At the r2SCAN meta-GGA level, Mg₂TiIr₅Si₂ (No. 127) shows an avg. Bader vol. (Mg) of 5.4 Å^3, an avg. Bader vol. (Ti) of 9.0 Å^3, an avg. Bader vol. (Ir) of 22.6 Å^3 and an avg. Bader vol. (Si) of 8.2 Å^3.
At the r2SCAN meta-GGA level, TiAu3Zn (C2/m) shows an avg. Bader vol. (Ti) of 10.9 Å^3, an avg. Bader vol. (Au) of 20.1 Å^3 and an avg. Bader vol. (Zn) of 11.7 Å^3.
At the r2SCAN+rVV10 level, PdPTe (No. 60) shows an avg. Bader vol. (Pd) of 19.7 Å^3, an avg. Bader vol. (P) of 17.4 Å^3 and an avg. Bader vol. (Te) of 29.5 Å^3.
According to r2SCAN+U, MnPuO₄(OH)₂ (No. 8) has an avg. Bader vol. (Mn) of 8.3 Å^3, an avg. Bader vol. (Pu) of 13.5 Å^3, an avg. Bader vol. (O) of 14.7 Å^3 and an avg. Bader vol. (H) of 1.4 Å^3.
According to r2SCAN meta-GGA, Ru₂NiSi (No. 123) has an avg. Bader vol. (Ru) of 14.6 Å^3, an avg. Bader vol. (Ni) of 9.7 Å^3 and an avg. Bader vol. (Si) of 9.7 Å^3.
At the r2SCAN meta-GGA level, K₅ThF₉ (No. 36) shows an avg. Bader vol. (K) of 19.1 Å^3, an avg. Bader vol. (Th) of 16.5 Å^3 and an avg. Bader vol. (F) of 16.4 Å^3.
At the r2SCAN meta-GGA level, LiAg(NO3)2 (C2/c) shows an avg. Bader vol. (Li) of 3.7 Å^3, an avg. Bader vol. (Ag) of 18.3 Å^3, an avg. Bader vol. (N) of 5.7 Å^3 and an avg. Bader vol. (O) of 13.8 Å^3.
According to r2SCAN meta-GGA, Na₂Mg₅(PO₄)₄ (No. 2) has an avg. Bader vol. (Na) of 8.2 Å^3, an avg. Bader vol. (Mg) of 4.8 Å^3, an avg. Bader vol. (P) of 2.7 Å^3 and an avg. Bader vol. (O) of 15.7 Å^3.
According to r2SCAN+rVV10, Li₂AgYBr₆ (No. 5) has an avg. Bader vol. (Li) of 3.9 Å^3, an avg. Bader vol. (Ag) of 19.7 Å^3, an avg. Bader vol. (Y) of 14.6 Å^3 and an avg. Bader vol. (Br) of 36.9 Å^3.
At the r2SCAN meta-GGA level, Mg₃Nb₆O₁₁ (No. 164) shows an avg. Bader vol. (Mg) of 5.1 Å^3, an avg. Bader vol. (Nb) of 11.8 Å^3 and an avg. Bader vol. (O) of 13.7 Å^3.
At the r2SCAN meta-GGA level, CaNi2GeP (I4mm) shows an avg. Bader vol. (Ca) of 12.6 Å^3, an avg. Bader vol. (Ni) of 13.2 Å^3, an avg. Bader vol. (Ge) of 18.4 Å^3 and an avg. Bader vol. (P) of 18.7 Å^3.
At the r2SCAN meta-GGA level, Ce₃Rh₄Si₄ (No. 71) shows an avg. Bader vol. (Ce) of 19.6 Å^3, an avg. Bader vol. (Rh) of 20.7 Å^3 and an avg. Bader vol. (Si) of 16.1 Å^3.
At the r2SCAN meta-GGA level, ScMgZnAl (No. 47) shows an avg. Bader vol. (Sc) of 12.5 Å^3, an avg. Bader vol. (Mg) of 6.7 Å^3, an avg. Bader vol. (Zn) of 25.9 Å^3 and an avg. Bader vol. (Al) of 28.4 Å^3.
According to r2SCAN meta-GGA, Sc₂MgIr₃ (No. 65) has an avg. Bader vol. (Sc) of 9.2 Å^3, an avg. Bader vol. (Mg) of 5.0 Å^3 and an avg. Bader vol. (Ir) of 24.0 Å^3.
At the r2SCAN meta-GGA level, MgZr₃N (No. 12) shows an avg. Bader vol. (Mg) of 10.0 Å^3, an avg. Bader vol. (Zr) of 23.5 Å^3 and an avg. Bader vol. (N) of 12.7 Å^3.
At the r2SCAN+rVV10 level, magnesium hexafluoroantimonate (No. 5) shows an avg. Bader vol. (Mg) of 4.6 Å^3, an avg. Bader vol. (Sb) of 8.2 Å^3 and an avg. Bader vol. (F) of 14.0 Å^3.